Computed values

r2SCAN run on K2WCl6 (Fm-3m) finished: unit cell volume (Z = 4) = 933.7 Å³
r2SCAN run on W4MnSi2 (Cmme) finished: unit cell volume = 391.2 Å³, number of atoms in the cell = 28, volume per atom = 13.97 Å³
r2SCAN run on Dy4Te3S4 (C2/m) finished: unit cell volume = 609.4 Å³, number of atoms in the cell = 22
r2SCAN run on Sr2NI (R-3m) finished: unit cell volume (hexagonal axes, Z = 3) = 324.4 Å³
PBE run on hexagonal VBaSe3 (P63/mmc) finished: unit cell volume (Z = 2) = 255.9 Å³, volume per atom = 25.59 Å³
r2SCAN run on InSc2S4 (Fd-3m) finished: unit cell volume = 1264 Å³, number of atoms in the cell = 56
AM05 run on TiSrO3 (R-3c) finished: unit cell volume (hexagonal axes) = 355.6 Å³, number of atoms in the cell = 30, volume per atom = 11.85 Å³
optB88-vdW run on chalcopyrite AlCuSe2 (I-42d) finished: unit cell volume = 355.4 Å³, number of formula units Z = 4